optB86b-vdW gives SrPbWO6 (P312) a volume of the conventional unit cell (Z = 1) of 137.3 Å³ and a volume per atom of 15.26 Å³.
HSE06 gives yttrium indium gallium nitride (YIn2GaN4) (Pmm2) a volume of the conventional unit cell of 119.4 Å³ and a number of formula units Z of 1.
PBEsol gives Ti2As3S (P4mm) a volume of the conventional unit cell of 97.59 Å³ and a number of formula units Z of 1.
r2SCAN+D3(BJ) gives molybdenum sulfide selenide (P-3m1) a volume of the conventional unit cell of 229.4 Å³ and a number of atoms in the cell of 12.
rVV10 gives C20H14F4O4 (P-1) a volume of the conventional unit cell (42 atoms) of 413.6 Å³.
r2SCAN predicts that Nb2CSb MAX phase (P63/mmc) has a volume of the conventional unit cell (Z = 2) of 127.7 Å³.
r2SCAN predicts that calcium silver germanide (CaAg6Ge2) (P4/mmm) has a volume of the conventional unit cell (9 atoms) of 171.8 Å³.
PBEsol gives Si7C (P-43m) a volume of the conventional unit cell (8 atoms) of 137.5 Å³ and a volume per atom of 17.19 Å³.
PBEsol+U gives Y2CuZnBi2O2 (P-4m2) a volume of the conventional unit cell (Z = 1) of 155.5 Å³.
r2SCAN gives Rh3Ni (I4/mmm) (remark: doubtful) a volume of the conventional unit cell (Z = 2) of 104.6 Å³.
MACE-MPA-0 (machine-learned potential) predicts that hafnium niobium aluminum carbide (HfNbAlC) (P63mc) has a volume of the conventional unit cell of 126.2 Å³, a number of formula units Z of 2 and a volume per atom of 15.78 Å³.
HSE06 gives A15 Zr3Sn (Pm-3n) a volume of the conventional unit cell (Z = 2) of 177.9 Å³ and a volume per atom of 22.24 Å³.
PET-OMat-S (machine-learned potential) predicts that In3AlN3P (Cm) has a volume of the conventional unit cell of 266.7 Å³, a number of formula units Z of 2 and a volume per atom of 16.67 Å³.
SCAN+rVV10 gives radium telluride (Fm-3m) a volume of the conventional unit cell (Z = 4) of 375.5 Å³.
PBEsol gives hafnium nitride (Hf4N) (Cmmm) a volume of the conventional unit cell of 181.1 Å³ and a number of formula units Z of 2.
r2SCAN gives niobium rhodium boride (Nb2Rh2B3) (Cmcm) a volume of the conventional unit cell (28 atoms) of 317.5 Å³.
HSE06 predicts that Zn4H2SeBr4 (Cmc21) has a volume of the conventional unit cell of 1230 Å³ and a number of formula units Z of 4.
r2SCAN+SOC gives calcium palladium copper phosphide (CaPdCuP2) (I-4m2) a volume of the conventional unit cell of 160.5 Å³ and a number of formula units Z of 2.
PBEsol predicts that Ge4SSeTe2 (P-4m2) has a volume of the conventional unit cell of 197.1 Å³ and a number of formula units Z of 1.
r2SCAN predicts that VBe16Sn7Ge8As32 (P-4) has a volume of the conventional unit cell of 1335 Å³ and a number of formula units Z of 1.
PET-OMat-S (machine-learned potential) predicts that Al3AsSb2 (P3m1) has a volume of the conventional unit cell (12 atoms) of 335.1 Å³.
SevenNet-l3i5 (machine-learned potential) gives titanium vanadium carbide (TiVC2) (P63/mmc) a volume of the conventional unit cell of 76.49 Å³ and a number of formula units Z of 2.
r2SCAN gives Ag2CdGeTe3Se (Cm) a volume of the conventional unit cell of 491.0 Å³ and a number of formula units Z of 2.
r2SCAN gives cesium cobalt copper arsenide (Cs5Co9CuAs10) (P-1) a volume of the conventional unit cell of 1116 Å³, a number of atoms in the cell of 50 and a volume per atom of 22.32 Å³.
PET-OMAD-S (machine-learned potential) predicts that AlBAs2 (P-4m2) has a volume of the conventional unit cell (8 atoms) of 143.5 Å³.
r2SCAN+rVV10 gives NiPo2 (P-3m1) a volume of the conventional unit cell of 75.72 Å³ and a number of atoms in the cell of 3.
PBEsol gives LaIn2BiS4 (P2/m) a volume of the conventional unit cell (Z = 1) of 212.3 Å³.
OFR2 predicts that barium cadmium copper oxide (BaCdCu4O6) (C2/m) has a volume of the conventional unit cell (24 atoms) of 315.6 Å³ and a volume per atom of 13.15 Å³.
PBEsol predicts that LiInSeTe (P3m1) has a volume of the conventional unit cell (4 atoms) of 96.72 Å³.
HSE06 predicts that HfSi2C3 (Imm2) has a volume of the conventional unit cell of 144.0 Å³, a number of atoms in the cell of 12 and a volume per atom of 12.00 Å³.
r2SCAN predicts that triiron nitride (C2221) has a volume of the conventional unit cell of 167.5 Å³ and a number of atoms in the cell of 16.
r2SCAN gives chromium nickel boride (Cr2NiB2) (Immm) a volume of the conventional unit cell of 90.80 Å³, a number of atoms in the cell of 10 and a volume per atom of 9.080 Å³.